{"formula": "Cs2NaSbF6", "sg": "Fm-3m, no. 225", "xc": "r2SCAN+rVV10", "unit cell volume [Å³]": 728.4, "number of formula units Z": 4}
{"formula": "WOBr3", "sg": "C2/m, no. 12", "xc": "vdW-DF-cx", "unit cell volume (20 atoms) [Å³]": 490.1, "volume per atom [Å³]": 24.50}
{"formula": "ZnInGaSnN4", "sg": "Pm, no. 6", "xc": "MACE-MPA-0 (machine-learned potential)", "unit cell volume (Z = 1) [Å³]": 111.1}
{"formula": "AuNa3", "sg": "I4/mmm", "xc": "DFT-PBEsol", "cell volume [Å³]": 189.7, "number of atoms in the cell": 8, "volume per atom [Å³]": 23.71}
{"formula": "MgCu2SnTe4", "sg": "I-42m", "xc": "WC", "volume of the conventional unit cell (16 atoms) [Å³]": 475.3, "volume per atom [Å³]": 29.71}
{"formula": "SiAl7", "sg": "P4/mmm", "xc": "PET-OMat-S (machine-learned potential)", "unit cell volume (8 atoms) [Å³]": 129.2}
{"formula": "SrCaRh2Ge2", "sg": "P4mm", "xc": "DFT (r2SCAN)", "unit cell volume [Å³]": 130.8, "number of atoms in the cell": 6, "volume per atom [Å³]": 21.80}
{"formula": "CdGePAs", "sg": "Cc, no. 9", "xc": "hybrid DFT (HSE06)", "unit cell volume [Å³]": 381.5, "number of atoms in the cell": 16}
{"formula": "SmNiRuGe2", "sg": "I-4m2, no. 119", "xc": "hybrid DFT (HSE06)", "remark": "doubtful: the run may have ended in a false, metastable or unconverged electronic or spin state", "volume of the conventional unit cell [Å³]": 178.0, "number of atoms in the cell": 10, "volume per atom [Å³]": 17.80}
{"formula": "C14 MoBe2", "sg": "P63/mmc, no. 194", "xc": "DFT (r2SCAN)", "unit cell volume [Å³]": 124.3, "number of atoms in the cell": 12, "volume per atom [Å³]": 10.36}
{"formula": "K2SnWO6", "sg": "Fm-3m", "xc": "PET-OMat-S (machine-learned potential)", "unit cell volume [Å³]": 529.4, "number of formula units Z": 4, "volume per atom [Å³]": 13.23}
{"formula": "MnFe4Ni2Ga", "sg": "Amm2, no. 38", "xc": "PET-OMat-S (machine-learned potential)", "unit-cell volume (Z = 2) [Å³]": 185.7, "volume per atom [Å³]": 11.61}